Computed values

r2SCAN+rVV10 gives α-SeO2 (for T = 300 K) a 50% thermal conductivity accumulation frequency of 54 cm^-1 and a 90% thermal conductivity accumulation frequency of 531 cm^-1.
r2SCAN+U gives spinel Cr2MnO4 (for T = 600 K) a 50% thermal conductivity accumulation frequency of 86 cm^-1 and a 90% thermal conductivity accumulation frequency of 261 cm^-1.
r²SCAN predicts that ZrLa2SrO6 [R3] (for T = 300 K) has a 50% thermal conductivity accumulation frequency of 46 cm^-1 and a 90% thermal conductivity accumulation frequency of 111 cm^-1.
r2SCAN+rVV10 predicts that Sr3Se2S [P-3m1] (for T = 600 K) has a 50% thermal conductivity accumulation frequency of 68 cm^-1 and a 90% thermal conductivity accumulation frequency of 115 cm^-1.
r2SCAN+rVV10 gives Ca2TeSe [R-3m] (at 300 K) a 50% thermal conductivity accumulation frequency of 56 cm^-1 and a 90% thermal conductivity accumulation frequency of 122 cm^-1.
r²SCAN gives ZnSe [R3m] (at 300 K) a 50% thermal conductivity accumulation frequency of 45 cm^-1 and a 90% thermal conductivity accumulation frequency of 101 cm^-1.
r2SCAN+rVV10 predicts that LuTlTe2 [R-3m] (for T = 300 K) has a 50% thermal conductivity accumulation frequency of 29 cm^-1 and a 90% thermal conductivity accumulation frequency of 106 cm^-1.
r²SCAN predicts that half-Heusler CoVGe (for T = 600 K) has a 50% thermal conductivity accumulation frequency of 113 cm^-1 and a 90% thermal conductivity accumulation frequency of 246 cm^-1.